First-principles data

YScS3 (space group Pnma) / HSEsol / conventional cell volume (20 atoms) 412.0 Å³ / volume per atom 20.60 Å³
Ga4P3N (space group P-43m) / r²SCAN+D4 / cell volume V (Z = 1) 140.3 Å³
PbSnMo6 (space group #123) / rMS-RPBEl / volume of the conventional unit cell 135.3 Å³ / number of formula units Z 1
LiO (space group P42/mmc) / GGA-PBEsol / unit-cell volume 41.44 Å³ / number of atoms in the cell 4 / volume per atom 10.36 Å³